MgRhZn in Amm2 | r2SCAN | unit cell volume: 175.1 Å³ | number of atoms in the cell: 12
Ho₂Re₂C₃ in C2/m | r2SCAN | unit cell volume: 196.1 Å³ | number of formula units Z: 2
EuPt₃ in Fm3̄m | PBEsol | cell volume (16 atoms): 284.1 Å³
NbRu₂Li in Fm3̄m | LDA | unit cell volume: 214.9 Å³ | number of atoms in the cell: 16